{"formula": "SmAsSe", "sg": "P4/nmm", "xc": "r²SCAN", "density of states at the Fermi level [per eV per atom]": 0.14, "unrenormalised electronic heat capacity coefficient [mJ/(mol K²)]": 0.99, "crystal density [g/cm³]": 7.22}
{"formula": "amorphous Mo47N33W20", "xc": "r²SCAN", "remark": "a learned potential made the glass", "density of states at the Fermi level [per eV per atom]": 0.50, "Sommerfeld constant from the bare density of states [×10⁻⁴ k_B/K per atom]": 1.4}
{"formula": "W₀.₄₄Si₀.₅₆ glass", "xc": "r²SCAN", "remark": "a learned potential made the glass", "density of states at the Fermi level [per eV per atom]": 0.40, "Sommerfeld constant from the bare density of states [×10⁻⁴ k_B/K per atom]": 1.14}
{"formula": "glassy Zr₀.₅₃Nb₀.₂₂B₀.₂₅", "xc": "r²SCAN", "remark": "a learned potential made the glass", "density of states at the Fermi level [per eV per atom]": 0.79, "Sommerfeld constant from the bare density of states [×10⁻⁴ k_B/K per atom]": 2.3}
{"formula": "antiperovskite Sm₃AlC", "xc": "r²SCAN", "density of states at the Fermi level [per eV per atom]": 0.26, "unrenormalised electronic heat capacity coefficient [mJ/(mol K²)]": 3.10, "crystal density [g/cm³]": 6.46}
{"formula": "glassy La₀.₅Ni₀.₄₄P₀.₀₆", "xc": "r²SCAN", "remark": "a learned potential made the glass", "density of states at the Fermi level [per eV per atom]": 0.78, "Sommerfeld constant from the bare density of states [×10⁻⁴ k_B/K per atom]": 2.2}
{"formula": "glassy Zr₀.₈Cu₀.₂", "xc": "r²SCAN", "remark": "a learned potential made the glass", "density of states at the Fermi level [per eV per atom]": 1, "Sommerfeld constant from the bare density of states [×10⁻⁴ k_B/K per atom]": 2.9}
{"formula": "KCr₂ThO₈", "sg": "C2", "xc": "r2SCAN+U", "density of states at the Fermi level [per eV per atom]": 0.39, "unrenormalised electronic heat capacity coefficient [mJ/(mol K²)]": 11.0, "crystal density [g/cm³]": 3.78, "ΔE_f with SOC [eV atom⁻¹]": -2.388, "DOS at the Fermi level (SOC included) [per eV per atom]": 0.39}
{"formula": "glassy Cu₀.₇₅La₀.₂₅", "xc": "r²SCAN", "remark": "a learned potential made the glass", "density of states at the Fermi level [per eV per atom]": 0.54, "Sommerfeld constant from the bare density of states [×10⁻⁴ k_B/K per atom]": 1.6}
{"formula": "glassy Ca₀.₇Mg₀.₂La₀.₁", "xc": "r²SCAN", "remark": "a learned potential made the glass", "density of states at the Fermi level [per eV per atom]": 1.1, "Sommerfeld constant from the bare density of states [×10⁻⁴ k_B/K per atom]": 3.1}
{"formula": "glassy W₀.₅₆Cu₀.₃₉P₀.₀₅", "xc": "r²SCAN", "remark": "a learned potential made the glass; some cells are partly ordered", "density of states at the Fermi level [per eV per atom]": 0.54, "Sommerfeld constant from the bare density of states [×10⁻⁴ k_B/K per atom]": 1.6}
{"formula": "RaEuFe2O5", "sg": "I4/mmm", "xc": "r2SCAN+U", "density of states at the Fermi level [per eV per atom]": 0.61, "unrenormalised electronic heat capacity coefficient [mJ/(mol K²)]": 12.96, "crystal density [g/cm³]": 7.80}
{"formula": "amorphous Ni61Si33Ta6", "xc": "r²SCAN", "remark": "a learned potential made the glass; some cells are partly ordered", "density of states at the Fermi level [per eV per atom]": 0.46, "Sommerfeld constant from the bare density of states [×10⁻⁴ k_B/K per atom]": 1.3}
{"formula": "glassy Hf₀.₇Cu₀.₃", "xc": "r²SCAN", "remark": "a learned potential made the glass", "density of states at the Fermi level [per eV per atom]": 0.86, "Sommerfeld constant from the bare density of states [×10⁻⁴ k_B/K per atom]": 2.4}
{"formula": "Ta₀.₇₅N₀.₂₅ glass", "xc": "r²SCAN", "remark": "a learned potential made the glass; some cells are partly ordered", "density of states at the Fermi level [per eV per atom]": 0.52, "Sommerfeld constant from the bare density of states [×10⁻⁴ k_B/K per atom]": 1.4}
{"formula": "glassy Mo₀.₅₁Y₀.₂Zr₀.₁₇Al₀.₁₂", "xc": "r²SCAN", "remark": "a learned potential made the glass", "density of states at the Fermi level [per eV per atom]": 0.84, "Sommerfeld constant from the bare density of states [×10⁻⁴ k_B/K per atom]": 2.4}
{"formula": "amorphous Zr67B22Nb11", "xc": "r²SCAN", "remark": "a learned potential made the glass", "density of states at the Fermi level [per eV per atom]": 0.85, "Sommerfeld constant from the bare density of states [×10⁻⁴ k_B/K per atom]": 2.4}
{"formula": "W₁₇O₄₇", "sg": "P2/m", "xc": "r2SCAN+U", "density of states at the Fermi level [per eV per atom]": 0.06, "unrenormalised electronic heat capacity coefficient [mJ/(mol K²)]": 9.6, "crystal density [g/cm³]": 7.42, "DOS at the Fermi level (SOC included) [per eV per atom]": 0.07}
{"formula": "amorphous Ta49Ti34B17", "xc": "r²SCAN", "remark": "a learned potential made the glass", "density of states at the Fermi level [per eV per atom]": 0.83, "Sommerfeld constant from the bare density of states [×10⁻⁴ k_B/K per atom]": 2.3}
{"formula": "amorphous Ta51Ti49", "xc": "r²SCAN", "remark": "a learned potential made the glass; some cells are partly ordered", "density of states at the Fermi level [per eV per atom]": 1.1, "Sommerfeld constant from the bare density of states [×10⁻⁴ k_B/K per atom]": 3.0}
{"formula": "Yb₂Fe₃O₇", "sg": "Cmc2₁", "xc": "r2SCAN+U", "density of states at the Fermi level [per eV per atom]": 0.61, "unrenormalised electronic heat capacity coefficient [mJ/(mol K²)]": 17.2, "ΔE_f with SOC [eV atom⁻¹]": -2.429, "DOS at the Fermi level (SOC included) [per eV per atom]": 0.57}
{"formula": "glassy Ta₀.₆₈B₀.₃₂", "xc": "r²SCAN", "remark": "a learned potential made the glass", "density of states at the Fermi level [per eV per atom]": 0.52, "Sommerfeld constant from the bare density of states [×10⁻⁴ k_B/K per atom]": 1.4}
{"formula": "glassy Ti₀.₃₂Zr₀.₂₆W₀.₂₄B₀.₁₈", "xc": "r²SCAN", "remark": "a learned potential made the glass", "density of states at the Fermi level [per eV per atom]": 0.82, "Sommerfeld constant from the bare density of states [×10⁻⁴ k_B/K per atom]": 2.3}
{"formula": "glassy Ni₀.₅₆Mo₀.₂₁Si₀.₂₃", "xc": "r²SCAN", "remark": "a learned potential made the glass", "density of states at the Fermi level [per eV per atom]": 0.68, "Sommerfeld constant from the bare density of states [×10⁻⁴ k_B/K per atom]": 1.9}